Crystal  Space group  Functional  Remark  Result
MoTa2V3C3  P3m1  r²SCAN+SOC  -  volume of the conventional unit cell 108.9 Å³; number of formula units Z 1
tetragonal NiCo$_3$Si$_8$  I4/mmm  GFN1-xTB (tight binding)  -  volume of the conventional unit cell (Z = 2) 333.0 Å³
orthorhombic Pb$_3$MgS$_2$Se$_2$  Pmm2  HISS  -  volume of the conventional unit cell 206.6 Å³; number of formula units Z 1
cubic perovskite HfSrO$_3$  -  DFT-PBE  -  volume of the conventional unit cell 70.34 Å³; number of formula units Z 1
tetragonal PdTa  P4/nmm  DFT-r2SCAN  -  volume of the conventional unit cell (Z = 2) 65.56 Å³
orthorhombic Bi$_2$Sc$_3$Se  Immm  HSEsol  -  volume of the conventional unit cell 287.2 Å³; number of formula units Z 2
monoclinic Ag$_2$Na$_3$Cl$_5$  C2/m  DFT-PBE  -  volume of the conventional unit cell 451.2 Å³; number of atoms in the cell 20
monoclinic FeAgRb$_4$F$_8$  C2/m  DFT-PBEsol  not the ground state  volume of the conventional unit cell 513.0 Å³; number of formula units Z 2
monoclinic Pb$_7$STe$_6$  C2/m  DFT-PBEsol  -  volume of the conventional unit cell (28 atoms) 901.9 Å³
B2 RhSc  -  DFT-r2SCAN  -  volume of the conventional unit cell (Z = 1) 33.08 Å³; volume per atom 16.54 Å³
Mn3Ni5  Cmmm  MEAM (force field)  doubtful: it relaxed to a cell whose proportions differ from the given one's by over 8%  volume of the conventional unit cell 183.9 Å³; number of formula units Z 2
rhombohedral GaInNAs  R3m  DFT-PBE  -  volume of the conventional unit cell (hexagonal axes) 237.4 Å³; number of atoms in the cell 12